compound	space group	theory	remark	result
HfTl$_{4}$S$_{4}$	P-1, triclinic	r2SCAN+rVV10	-	total magnetic moment 0.00 μB/formula unit
PdNa$_{2}$	P4/nmm, tetragonal	DFT (PBE)	-	total spin moment 0.00 μB per formula unit
Ga$_{2}$AgS$_{4}$	P-42m, tetragonal	r2SCAN meta-GGA	-	net magnetic moment 0.39 μB per formula unit
MnFe6Si	Cmmm	r2SCAN meta-GGA	-	net moment per formula unit 9.90 μB
Ca2NbMoO6	P21/c	r2SCAN+U	-	magnetic moment 0.00 μB/formula unit
Au$_{20}$Te$_{3}$S$_{7}$	P2, monoclinic	HSEsol	-	net moment 0.00 μB/formula unit
SrB6C15N3	P-6	r2SCAN meta-GGA	-	magnetic moment 0.00 μB/formula unit
IrDySi	Pnma, orthorhombic	r2SCAN meta-GGA	4f moments left out	magnetic moment per formula unit 0.00 μB